DFT results

- Mn2TiSi [P4/mmm]: r2SCAN interband ε2 (0.5 eV) 38, interband ε2 (0.75 eV) 36, interband ε2 (1 eV) 29, interband ε2 (1.25 eV) 24, interband ε2 (1.5 eV) 23, interband ε2 (2 eV) 24